* Cu2Al2SeS3 in C2, Se vacancy: HSE06 hybrid DFT transition level ε(2+/0) measured from the VBM 0.65 eV, transition level ε(2+/0) measured down from the CBM 2.20 eV, transition level ε(0/-) measured from the VBM 1.92 eV, transition level ε(0/-) measured down from the CBM 0.93 eV, transition level ε(-/2-) measured from the VBM 2.56 eV, transition level ε(-/2-) measured down from the CBM 0.29 eV
* K2AgSb3O9 in Pn-3, Sb on the Ag site: r2SCAN with HSE06 band edges (remark: further charges may be stable) transition level ε(2+/+) measured from the VBM 1.47 eV, transition level ε(2+/+) measured down from the CBM 1.45 eV